DFT results

* Ga<sub>3</sub>PAs<sub>2</sub> [Imm2]: SevenNet-0 (machine-learned potential) unit cell volume 272.3 Å³, number of atoms in the cell 12, volume per atom 22.69 Å³